First-principles data

Compound, Symmetry, System, Functional, Remark, Result
BiMg2AlO6, "R3, No. 146", -, r2SCAN, signs depend on the cell's orientation, electronic contribution to the electro-optic coefficient r13 0.11 pm/V; electronic contribution to the electro-optic coefficient r22 1.46 pm/V; electronic contribution to the electro-optic coefficient r11 -1.24 pm/V; electronic contribution to the electro-optic coefficient r51 0.11 pm/V; electronic contribution to the electro-optic coefficient r33 -1.75 pm/V; electronic contribution to the electro-optic coefficient r41 0.00 pm/V
RuSn2, "I4/mcm, No. 140", "lead at the ruthenium position, 1 in 8", LAK, -, N(E) within ~0.4 eV of EF 0.414 states/eV per atom
Hf2MoAg, "P4/mmm, No. 123", -, r2SCAN, -, size of the Mo NMR quadrupolar coupling CQ 6.13 MHz; Mo NQR frequency ν_NQR (highest line) 1.84 MHz; principal EFG component Vzz at the Ag site -7.91 ×10²¹ V/m²; asymmetry parameter η of the Ag EFG tensor 0.00
BaCrHfO6, "P2_1/m, No. 11", -, r2SCAN, -, "calculated smallest direct band-gap energy Eg,dir 1.76 eV"
Ca2NiPdZn, "Imm2, No. 44", -, r2SCAN, -, stiffness coefficient c11 119 GPa; stiffness coefficient c12 39.0 GPa; stiffness coefficient c13 67.0 GPa; stiffness coefficient c22 96.8 GPa; stiffness coefficient c23 37.0 GPa; stiffness coefficient c33 112 GPa
Sr2GdWO6, "C2/m, No. 12", -, r2SCAN+U, -, maximum spin moment within an atomic sphere 6.83 Bohr magnetons
C4H6ClLiN2, Pca21, -, r2SCAN+rVV10, -, phonon contribution to the Helmholtz free energy (T = 50 K) 186 meV per atom; phonon contribution to the Helmholtz free energy (T = 100 K) 184 meV per atom; phonon contribution to the Helmholtz free energy (T = 200 K) 173 meV per atom; phonon contribution to the Helmholtz free energy (T = 298 K) 158 meV per atom; phonon contribution to the Helmholtz free energy (T = 600 K) 85 meV per atom; phonon contribution to the Helmholtz free energy (T = 1000 K) -51 meV per atom
Rb2BiSbO4, "C2, No. 5", -, r2SCAN + spin-orbit coupling, -, Eg (r2SCAN+SOC) 2.23 eV